Computed values

We ran mBEEF on BeMgGeTe4 (I-4) and found that its average volume per atom is 30.8 Å3/atom.
When ZnRh2Sr2 (Immm, No. 71) is calculated with r²SCAN, the density of states at the Fermi level is 0.41 per eV per atom.
When CoTi (Pm-3m, No. 221) (-1.2% uniaxial deformation along [111]) is calculated with GW (G0W0 from PBEsol), the calculated band gap is 0.00 eV. Experiment gives unstrained CoTi (Pm-3m) a band gap of 0 eV (a metal, no gap).
When PtNa6F12 (P-1, No. 2) is calculated with r²SCAN, the hole mass 5° off [110] is 14 m_e.
We ran r²SCAN+D3(BJ) on C14H14N4O4 (P-1, No. 2) and found that its calculated band gap is 1.92 eV.
We ran r²SCAN with spin–orbit coupling on conduction electrons in MgY2Ge2 (P4/mbm, No. 127) (remark: The undoped crystal's own electrons and holes change the coefficient by 10 μV/K or more up to 10²¹ per cm³ at 300 K, up to 10²¹ at 600 K and up to 10²¹ at 900 K, and the second set's often at heavier doping and lower temperature too. Those values, of which some even have their sign reversed, hang on the overlap, and on giving electrons and holes the same relaxation time. r2SCAN can close a real gap. HSE06 gives these bands no gap) and found that its thermopower at 300 K for a doping level of 1e+18 cm⁻³ is 2 μV K⁻¹, its thermopower at 300 K for a doping level of 1e+19 cm⁻³ is 2 μV K⁻¹, its thermopower at 300 K for a doping level of 1e+20 cm⁻³ is 2 μV K⁻¹ and its thermopower at 300 K for a doping level of 1e+21 cm⁻³ is 3 μV K⁻¹.
We ran GFN1-xTB (tight binding) on GaAlP2 (P-4m2) (+0.5% biaxial strain in the (001) plane) and found that its average volume per atom is 22.0 Å3/atom.
When a Br interstitial (Br(i)) in melt-quenched amorphous Ta2O5 (mean across sites) is calculated with r²SCAN (remark: the same calculation in HSE06 failed its lab check; a learned potential made the glass), the (+1/0) donor level above the valence band is 1.90 eV, the (0/-1) acceptor level above the valence band is 1.20 eV and the (+1/-1) transition level above the valence band is 1.55 eV.
When AuBiRbCl6 (C2, No. 5) is calculated with HSE06, the calculated band gap is 1.74 eV.
We ran r²SCAN on InSbS4 (Imma, No. 74) (at a temperature of 300 K) and found that its lattice thermal conductivity κL of an individual 100 nm crystallite along the a axis is 3.3 W/m·K, its single-grain lattice thermal conductivity κl (b axis, 100 nm grain) is 2.5 W/m·K and its lattice thermal conductivity κL of an individual 100 nm crystallite along the c axis is 2.3 W/m·K.
We ran r²SCAN+rVV10 with HSE06 band edges on F-43m GaAs(110) on Cmcm Sr3Sn2O7(100), fit 2 and found that its valence band discontinuity ΔEv (positive if higher in GaAs) is 2.28 eV and its conduction band discontinuity ΔEc (positive if higher in GaAs) is -0.544 eV.
When interstitial O in AgIn(SO4)2 (C2/m) is calculated with HSE06 (remark: further charges may be stable), the (0/-1) acceptor level above the valence band is 1.39 eV, the (0/-1) acceptor level below the conduction band is 2.92 eV, the (-1/-2) double acceptor level above the valence band is 3.53 eV and the (-1/-2) double acceptor level below the conduction band is 0.78 eV.
We ran r²SCAN shifted to the HSE06 gap on MgLiNaO2 (P3m1, No. 156) and found that its absorption threshold for vertical transitions at α = 1 μm⁻¹ is 4.70 eV, its calculated blueshift of the absorption onset from the bandgap is 0.06 eV, its absorption threshold for vertical transitions at α = 10 μm⁻¹ is 5.96 eV, its α_direct at λ = 589 nm is 0.00 per μm and its ideal PCE at 0.5 μm absorber thickness (direct transitions only) is 0.0 %.
When Ni5Hf (Cmmm, No. 65) (+3% equibiaxial strain in (100), other strain components zero) is calculated with r²SCAN, the average nearest-neighbor distance is 2.532 Å, the d_min(Hf–first shell) is 2.620 Å and the d_max from Hf to its first coordination shell is 2.692 Å.
We ran r²SCAN on Eu2LiGe3 (Pnnm, No. 58) (remark: metallic, and in good metals electrons carry most of the heat) and found that its Pugh ratio (K/G) is 1.41, its longitudinal acoustic velocity is 3.86 km/s, its transverse speed of sound is 2.33 km/s, its average sound velocity is 2.58 km/s, its characteristic Debye temperature Θ is 268 K and its κph,min is 0.58 W/m·K.
When Co3AsP (Amm2, No. 38) is calculated with r²SCAN+rVV10, the average volume per atom is 12.5 Å3/atom.